formula  symmetry  system  functional  remark  result  lab value
AlGd<sub>3</sub>O  P-4m2  at 1.5 GPa  HSE06  -  magnetization M 0.0 μB/atom  -
BaF<sub>2</sub>(111)/single-layer ZrS<sub>2</sub>  -  -  r²SCAN+rVV10  this method missed its lab check  film k-value (static, out-of-plane) 7.39  -
SrCu2Zn  R-3m  -  r2SCAN  -  density of states at the Fermi level 0.43 per eV per atom  -
AsCa<sub>2</sub>Cu<sub>2</sub>Sb  Imma  -  HSE06  -  atomic volume 22 Å^3/atom  -
CuFeMgO<sub>3</sub>  Cc  -  r²SCAN+U  -  max. atomic moment 3.69 Bohr magnetons; J<sub>s</sub> 0.00 T  -
Ge<sub>2</sub>IrY<sub>5</sub>  Pnma  -  r2SCAN  -  Fermi-level DOS including spin-orbit effects 0.63 per eV per atom  -
Mg4Pt2Ag  R-3m  (10-11) surface, 11.5 Å film  LDA+SOC  doubtful  electronic density of states near the Fermi level (within about 0.2 eV) 0.358 states/eV per atom  -
MgPSe<sub>3</sub>(0001)/Cs<sub>2</sub>TeBr<sub>6</sub>(111)  -  -  r²SCAN+rVV10  -  W<sub>sep</sub> 0.229 J/m^2; shortest distance across the interface 3.86 Å; interface dipole Δ 0.0881 eV  -
Ca3Sn2O7  Cmc21  (100) surface, ending in O over Ca, from the bulk band edges  r2SCAN  -  surface EA 1.7 eV  -
BaCe<sub>3</sub>S<sub>6</sub>  P2<sub>1</sub>/m  -  HSE06  -  largest absolute integrated magnetization in any Ce atomic sphere 0.97 Bohr magnetons  -
AlC<sub>3</sub>Ta<sub>4</sub> MAX phase  -  -  HSEsol  without LO-TO splitting  highest optical phonon frequency at Γ 714 cm-1  highest zone-centre phonon = 685 cm⁻¹ (α, highest Raman-active mode, E1g, Raman spectroscopy)
AmBa<sub>3</sub>O<sub>9</sub>Ta<sub>2</sub>  P-3m1  -  r2SCAN  -  Ba-5d N(E<sub>F</sub>) per eV per Ba atom 0.027; Am-6d N(E<sub>F</sub>) per eV per Am atom 0.040; Am-5f N(E<sub>F</sub>) per eV per Am atom 2.65; Ta-5d N(E<sub>F</sub>) per eV per Ta atom 0.11; O-2p N(E<sub>F</sub>) per eV per O atom 0.019  -
Ga<sub>2</sub>MnO<sub>4</sub>  I-4  -  r²SCAN+U  without LO-TO splitting  highest optical phonon frequency at Γ 727 cm-1  -
Ba4MgSi2N6  Fddd  C on N's site, site 16f at 0.12 0.51 0.12  r²SCAN with HSE06 band edges  -  transition level ε(+/0) measured down from the CBM 2.21 eV; transition level ε(0/-) measured from the VBM 1.20 eV; transition level ε(0/-) measured down from the CBM 1.35 eV  -
Ba<sub>3</sub>Rh<sub>4</sub>Sn<sub>4</sub>  I-43m  -  r2SCAN  -  Ba-site V<sub>zz</sub> -24.3 ×10²¹ V/m²; EFG asymmetry parameter η at the Ba site 0.00; Ba NQCC (absolute value) 139 MHz; highest ν<sub>NQR</sub>(Ba) 69.5 MHz; Rh-site V<sub>zz</sub> -0.93 ×10²¹ V/m²; EFG asymmetry parameter η at the Rh site 0.00  -
Dy<sub>2</sub>O<sub>14</sub>S<sub>2</sub>Te<sub>2</sub>Zn  P-1  -  r2SCAN  -  stiffness matrix element C<sub>44</sub> 40.1 GPa; stiffness matrix element C<sub>55</sub> 41.1 GPa; stiffness matrix element C<sub>66</sub> 26.7 GPa; stiffness matrix element C<sub>14</sub> 7.6 GPa; stiffness matrix element C<sub>15</sub> -9.5 GPa; stiffness matrix element C<sub>16</sub> 17.1 GPa  -
CuInSe<sub>3</sub>Zr  Cmcm  F at the Se position (F<sub>Se</sub>), site 8f at 0 0.37 0.05, in the growth that favours it most  r²SCAN with HSE06 band edges  -  formation energy with the Fermi level at midgap 1.02 eV  -
B<sub>6</sub>Ba<sub>7</sub>MnO<sub>18</sub>  R-3  -  r²SCAN+U  -  onset of opposite-spin states below the top of the valence band 0.02 eV; E<sub>CBM</sub>(opposite spin) − E<sub>CBM</sub> 1.19 eV  -
C<sub>6</sub>H<sub>14</sub>ClNO<sub>5</sub>  P2<sub>1</sub>  -  HSE06  -  theoretical minimum direct band gap 7.43 eV; theoretical E<sub>g</sub>^SOC 7.40 eV  -
AlCa<sub>3</sub>GaGe<sub>2</sub>  Imm2  -  r2SCAN  -  luminous transmittance of a 10 nm thick film 26 %; spectral width of the hyperbolic regime 0.36 eV; mean imaginary part of the interband dielectric function from 800 to 2500 nm 8.4  -
P63/mmc Hf(10-10) on Pna21 ZnGeN2(100)  -  -  r²SCAN+rVV10  -  shortest distance across the interface 1.98 Å; interface dipole Δ -0.62 eV  -
monoclinic HfO<sub>2</sub>  P2<sub>1</sub>/c  Al-Lu pair (Al<sub>Hf</sub>–Lu<sub>Hf</sub>)  HSE06  the host may rearrange around Al_Hf–Lu_Hf(0)  complex binding energy for (Al<sub>Hf</sub>-Lu<sub>Hf</sub>)<sup>0</sup> from Al<sub>Hf</sub><sup>0</sup> + Lu<sub>Hf</sub><sup>0</sup> (> 0 is attractive) 1.25 eV  -
PaRbSSe<sub>2</sub>  P4/mmm  -  HSE06  -  theoretical minimum direct band gap 1.59 eV; theoretical E<sub>g</sub>^SOC 1.33 eV; theoretical E<sub>g</sub>^dir (with SOC) 1.33 eV  -
F<sub>6</sub>RhZn  P-31c  -  r2SCAN  -  Curie–Weiss temperature -18 K  -